Simulation summary

r2SCAN with HSE06 band edges predicts that an antimony-on-germanium substitution in BaGeOF4 [Pbcm, no. 57] has an emission width at 300 K (hole capture at charge -1) of 0.82 eV.

r2SCAN with HSE06 band edges predicts that a magnesium-on-erbium substitution in NaErS2 [R-3m, no. 166] has an emission width at 300 K (electron capture at charge 0) of 0.47 eV.

r2SCAN with HSE06 band edges predicts that a magnesium-on-gallium substitution in GaAl3O6 [P-1, no. 2] (remark: further charges may be stable) has an emission width at 300 K (electron capture at charge 0) of 0.77 eV.

r2SCAN with HSE06 band edges gives a sulfur-on-oxygen substitution in moganite (SiO2) (Wyckoff position 8f (0.11, 0.16, 0.93)) (remark: further charges may be stable) an emission width at 300 K (electron capture at charge +1) of 0.75 eV.

r2SCAN+rVV10 with HSE06 band edges predicts that a missing tellurium atom in SrCa3Te4 [Cmmm, no. 65] (4i Wyckoff site with reduced coordinates (0, 0.25, 0)) (remark: further charges may be stable) has an emission width at 300 K (electron capture at charge +2) of 0.33 eV.

r2SCAN with HSE06 band edges predicts that a missing oxygen atom in baddeleyite-type NbON (remark: further charges may be stable) has an emission width at 300 K (hole capture at charge +1) of 0.42 eV.

r2SCAN with HSE06 band edges predicts that an antimony-on-germanium substitution in wollastonite-type CaGeO3 (2i Wyckoff site with reduced coordinates (0.23, 0.11, 0.32)) has an emission width at 300 K (hole capture at charge 0) of 0.79 eV.

r2SCAN with HSE06 band edges gives P on Si's site in stannite Cu2ZnSiS4 [I-42m] an emission width at 300 K (hole capture at charge 0) of 0.39 eV.

HSE06 gives a nitrogen-on-oxygen substitution in Sn3GeO8 [Immm, no. 71] (Wyck. 4h, x/a = 0, y/b = 0.2, z/c = 0.5) an emission width at 300 K (hole capture at charge -1) of 0.67 eV.

r2SCAN with HSE06 band edges gives interstitial Hf in Hf3ZrO8 [I-42m] (remark: further charges may be stable) an emission width at 300 K (hole capture at charge +2) of 0.52 eV.

r2SCAN+rVV10 with HSE06 band edges predicts that a chromium-on-titanium substitution in Pb2Ti3O8 [C2/m, no. 12] (Wyck. 4h, x/a = 0, y/b = 0.26, z/c = 0.5) has an emission width at 300 K (electron capture at charge 0) of 0.64 eV.

r2SCAN with HSE06 band edges predicts that a nitrogen-on-oxygen substitution in AlTaO4 [C2/m, no. 12] (4i Wyckoff site with reduced coordinates (0.36, 0, 0.3)) (remark: further charges may be stable) has an emission width at 300 K (electron capture at charge 0) of 0.71 eV.

r2SCAN with HSE06 band edges gives Co on Ti's site in Ca2Ti3O8 [C2/m] (site 2a at 0 0 0) (remark: further charges may be stable) an emission width at 300 K (electron capture at charge 0) of 0.60 eV.

r2SCAN+rVV10 with HSE06 band edges gives a tin-on-bismuth substitution in BiInS3 [Pnma, no. 62] (remark: further charges may be stable) an emission width at 300 K (electron capture at charge 0) of 0.36 eV.

r2SCAN+rVV10 with HSE06 band edges gives a missing phosphorus atom in Zn2P2S6 [C2/m, no. 12] an emission width at 300 K (hole capture at charge -3) of 0.28 eV.

HSE06 gives an antimony-on-aluminum substitution in Al7BN8 [Cm, no. 8] (Wyck. 4b, frac. coords. 0.34 0.24 0.17) an emission width at 300 K (hole capture at charge +1) of 0.77 eV.

r2SCAN with HSE06 band edges predicts that a nitrogen-on-oxygen substitution in LiScO2 [I41/amd, no. 141] has an emission width at 300 K (electron capture at charge 0) of 0.75 eV.

r2SCAN+rVV10 with HSE06 band edges predicts that a missing sulfur atom in Ag2CdSnSe3S [Cm, no. 8] (remark: further charges may be stable) has an emission width at 300 K (hole capture at charge +1) of 0.22 eV.

r2SCAN with HSE06 band edges gives an aluminum-on-germanium substitution in CaZrGeO5 [P-1, no. 2] an emission width at 300 K (electron capture at charge 0) of 0.77 eV.

r2SCAN with HSE06 band edges predicts that F on O's site in zircon-type ScVO4 [I41/amd] (remark: further charges may be stable) has an emission width at 300 K (hole capture at charge 0) of 0.71 eV.

r2SCAN+rVV10 with HSE06 band edges gives a selenium-on-chlorine substitution in AlICl6 [P21, no. 4] (Wyck. 2a, frac. coords. 0.31 0.71 0.47) (remark: further charges may be stable) an emission width at 300 K (electron capture at charge 0) of 0.49 eV.

r2SCAN+rVV10 with HSE06 band edges predicts that a selenium-on-bromine substitution in InBr3 [R-3, no. 148] has an emission width at 300 K (hole capture at charge -1) of 0.40 eV.

HSE06 predicts that a cerium-on-zinc substitution in ZnInGaO4 [R3m, no. 160] (remark: further charges may be stable) has an emission width at 300 K (hole capture at charge +1) of 0.69 eV.

r2SCAN with HSE06 band edges predicts that a nitrogen-on-oxygen substitution in RbNa2BO3 [Pmmn, no. 59] (Wyck. 4f, x/a = 0.54, y/b = 0.25, z/c = 0.66) (remark: further charges may be stable) has an emission width at 300 K (hole capture at charge -1) of 0.72 eV.

DD-RSH-CAM predicts that iron at an interstitial site in Si2(CN2)N2 [Aea2, no. 41] (remark: further charges may be stable) has an emission width at 300 K (hole capture at charge +1) of 1.13 eV.

r2SCAN with HSE06 band edges gives Gd on Ca's site in CaTa2O(P4O13)(P2O7) [C2/m] (remark: further charges may be stable) an emission width at 300 K (hole capture at charge 0) of 0.77 eV.

r2SCAN with HSE06 band edges predicts that a nitrogen-on-sulfur substitution in CuIn2PS2 [I-4m2, no. 119] (remark: further charges may be stable) has an emission width at 300 K (electron capture at charge 0) of 0.22 eV.

r2SCAN with HSE06 band edges gives an yttrium-on-tin substitution in rutile SnO2 [P42/mnm, no. 136] (remark: further charges may be stable) an emission width at 300 K (electron capture at charge 0) of 0.63 eV.

r2SCAN with HSE06 band edges gives N on O's site in Mg5ZnO6 [C2/m] (site 4i at 0.25 0 0.75) an emission width at 300 K (electron capture at charge 0) of 0.71 eV.

r2SCAN with HSE06 band edges gives a lanthanum-on-barium substitution in BaTi2F10 [C2/c, no. 15] (remark: further charges may be stable; Its formation energy is below zero at every Fermi level, so either the crystal takes up this defect in bulk, or a competing phase that would limit it isn't listed) an emission width at 300 K (hole capture at charge 0) of 0.74 eV.

r2SCAN with HSE06 band edges predicts that Ce on Sc's site in pyrochlore Sc2Si2O7 [Fd-3m] has an emission width at 300 K (hole capture at charge 0) of 0.69 eV.

HSE06 predicts that a silver-on-zirconium substitution in ferroelectric orthorhombic ZrO2 has an emission width at 300 K (electron capture at charge -2) of 0.69 eV.